Simulation summary

* trigonal In2AlAs3 (space group P3m1): r2SCAN meta-GGA cell volume (Z = 1) 159.1 Å³
* rhombohedral Pb3ZnSe2Te2 (space group R-3m): GFN1-xTB (tight binding) cell volume (hexagonal axes, Z = 3) 646.6 Å³
* Ni2GaGe2 (space group Pmmn): SevenNet-l3i5 (machine-learned potential) cell volume (10 atoms) 142.7 Å³
* tetragonal Mg2SnS4 (space group I-4): r2SCAN+rVV10 cell volume (14 atoms) 339.4 Å³, volume per atom 24.24 Å³
* tetragonal ScTaO4 (space group P-4m2): rSCAN cell volume 62.87 Å³, number of atoms in the cell 6
* orthorhombic Na2CaNiF7 (space group Ima2): PBE+U cell volume (44 atoms) 655.6 Å³, volume per atom 14.90 Å³
* orthorhombic Al4NAs3 (space group Amm2): DFT (PBEsol) cell volume (Z = 2) 305.2 Å³
* LaRu2As2 (space group I4/mmm): r2SCAN+rVV10 cell volume (Z = 2) 188.2 Å³, volume per atom 18.82 Å³
* orthorhombic RuPtCu2Al8 (space group C222): DFT (PBE) cell volume (Z = 2) 372.8 Å³
* trigonal Al3SbAs2 (space group P-3m1): PET-OMAD-S (machine-learned potential) cell volume (6 atoms) 117.7 Å³
* cubic Lu2CdO4 (space group Fd-3m): r2SCANh cell volume (Z = 8) 815.9 Å³
* trigonal ZrCo2P2 (space group P-3m1): vdW-DF3-opt2 cell volume 69.22 Å³, number of formula units Z 1, volume per atom 13.84 Å³
* orthorhombic MnSn2 (space group Fddd): r2SCAN meta-GGA (remark: not the ground state; doubtful) cell volume (48 atoms) 1033 Å³, volume per atom 21.53 Å³
* monoclinic Co3Mn5O16 (space group Cm): r2SCAN+U cell volume (Z = 2) 469.9 Å³
* orthorhombic Ca2La2Ir8As5P3 (space group Imm2): PET-OMat-S (machine-learned potential) cell volume 743.9 Å³, number of atoms in the cell 40
* monoclinic Rb2AgAuI6 (space group P2_1/c): r2SCAN+rVV10 cell volume (20 atoms) 783.6 Å³